DFT results

GaInTe$_{5}$ (Cmc2$_{1}$) / DFT-LDA (remark: doubtful: it includes the strain energy of another functional's geometry) / energy of mixing from In2Te5 and Ga2Te5 in the Cc structure: 3.914 meV/atom